Simulation summary

Crystal  Space group  Method  D$_{calc}$ [g/cm^3]  Decomposition energy (negative if stable) [meV atom⁻¹]  Cohesive energy E$_c$ [eV per atom]
Ca7Sb3ON  I4mm  r2SCAN+rVV10  3.86  14  4.27